Calculated properties

| Crystal | Symmetry | Functional | Result |
|---|---|---|---|
| hcp cobalt | - | SevenNet-0 (machine-learned potential) | unit-cell volume 21.56 Å³; number of atoms in the cell 2 |
| orthorhombic ZrNbSi | #62 | r²SCAN | unit-cell volume (12 atoms) 216.7 Å³ |